{"compound": "InGa2N3", "space_group": "Cmc21, #36", "system": "europium-for-indium substitution, assuming phase equilibrium with the bulk decomposition products", "method": "r2SCAN with HSE06 band edges", "formation energy with Fermi level at valence band top (charge -1) [eV]": 3.19}
{"compound": "ZrWTiN2", "space_group": "Cc, #9", "method": "vdW-DF-cx", "density of states within about 0.2 eV of the Fermi level [states/eV per atom]": 0.314}
{"compound": "CuCrSbO6", "space_group": "P42nm, #102", "method": "r2SCAN+U shifted to the HSE06 gap", "refractive index at long wavelengths": 2.74, "electronic permittivity": 7.53, "refractive index at 589 nm": 3.12, "birefringence at long wavelengths": 0.043, "birefringence at 589 nm": 0.225, "onset of direct absorption at 1 per μm [eV]": 1.67}
{"compound": "Cu2MgSiS4", "space_group": "I-42m", "system": "electrons", "method": "HSE06 + SOC", "Seebeck coefficient at 600 K (doping 1e+18 per cm³) [μV/K]": -434, "Seebeck coefficient at 600 K (doping 1e+19 per cm³) [μV/K]": -246, "Seebeck coefficient at 600 K (doping 1e+20 per cm³) [μV/K]": -129, "Seebeck coefficient at 600 K (doping 1e+21 per cm³) [μV/K]": -99}
{"compound": "Rb2HfO3", "space_group": "Cmcm, #63", "system": "(110) facet", "method": "r²SCAN", "surface energy [J/m²]": 0.39}
{"compound": "Ba2TlSbO6", "space_group": "I4/m, #87", "system": "P = 8 GPa", "method": "HSE06", "volume [Å³ per atom]": 14.0}
{"compound": "Ru2InGe", "space_group": "P4/mmm", "method": "r²SCAN", "remark": "metallic, and in good metals electrons carry most of the heat", "bulk over shear modulus": 2.78, "longitudinal sound speed [km/s]": 5.23, "transverse sound speed [km/s]": 2.58, "mean sound speed [km/s]": 2.90, "Debye temperature [K]": 350, "minimum lattice thermal conductivity [W/(m K)]": 0.95}
{"compound": "Ag8Mg15AuGa7TiS32", "space_group": "P1", "method": "r2SCANh", "density [g/cm³]": 3.50}
{"compound": "TiRh5Zn2", "space_group": "I4/mmm, #139", "system": "neutral titanium-on-zinc antisite, supercell of 32 atoms", "method": "HSE06", "density of states within about 0.4 eV of the Fermi level [states/eV per atom]": 0.401}
{"compound": "CrIrSbO6", "space_group": "P42nm, #102", "method": "r2SCAN+U shifted to the HSE06 gap", "theoretical onset above band gap [eV]": 0.15, "onset of direct absorption at 10 per μm [eV]": 1.71, "direct absorption at 589 nm [per μm]": 9.1, "efficiency of an ideal solar cell 0.5 μm thick by direct absorption [%]": 24.0}
{"compound": "YAgW2O8", "space_group": "P-1, #2", "method": "r²SCAN", "shear modulus [GPa]": 41.2, "Young's modulus [GPa]": 108, "Poisson ratio": 0.31, "density [g/cm³]": 7.45, "hydrostatic bulk modulus [GPa]": 76.9, "universal anisotropy index": 3.1}
{"compound": "Cs3LaPu2Te6", "space_group": "C2/m, #12", "method": "r2SCAN+rVV10", "nearest neighbours (Pu–Te) [Å]": 3.17, "nearest neighbours (La–Te) [Å]": 3.23, "nearest neighbours (Cs–Te) [Å]": 3.78}